First-principles data

Crystal; Space group; Method; Remark; Result
monoclinic Ag10Te4SeS; C2; GGA-PBEsol; -; unit-cell volume (32 atoms) 775.8 Å³
hexagonal NdCo2Al9; P6/mmm; GGA-PBE; -; volume of the unit cell (12 atoms) 206.0 Å³
w-BN; P63mc; GGA-PBEsol; -; "cell volume 23.54 Å³; number of atoms in the cell 4"
Ho3Pd3Ga8; Immm; r²SCAN; -; "conventional cell volume 499.2 Å³; number of formula units Z 2"
monoclinic Rb4Au2O; C2/m; HSE; -; "cell volume 487.1 Å³; number of formula units Z 2"
trigonal BaTlBi; P3m1; r2SCAN+rVV10; -; volume of the conventional unit cell (Z = 1) 112.3 Å³
MnGe; P63/mmc; r²SCAN; -; "volume of the unit cell 65.12 Å³; number of atoms in the cell 4; volume per atom 16.28 Å³"
Rb2SnBi; Pbcm; r2SCAN+rVV10; -; "unit cell volume 636.5 Å³; number of formula units Z 4"
Y2CuGa; Fm-3m; N12-SX; -; volume of the conventional unit cell (16 atoms) 354.4 Å³
tetragonal PtCo3CuAl3; P4mm; PET-OMat-S (machine-learned potential); -; "volume of the conventional unit cell 97.59 Å³; number of formula units Z 1; volume per atom 12.20 Å³"
tetragonal CsSb4Cl13; I-4; r2SCAN+rVV10; -; unit-cell volume (36 atoms) 1062 Å³
monoclinic HfVAl; Cm; r²SCAN; -; "volume of the conventional unit cell 618.1 Å³; number of atoms in the cell 36"
Ba3Pt4In4; Immm; r²SCAN; -; "cell volume V 557.5 Å³; number of atoms in the cell 22"
triclinic SiSSe; P1; GGA-PBEsol; -; "unit cell volume 283.8 Å³; number of formula units Z 4; volume per atom 23.65 Å³"
orthorhombic MgHg2S3; Cmc21; BLYP; -; "cell volume V (24 atoms) 650.7 Å³; volume per atom 27.11 Å³"
rhombohedral InFeNAs; R3m; DFT-LDA; doubtful; "unit-cell volume (hexagonal axes) 368.1 Å³; number of atoms in the cell 24"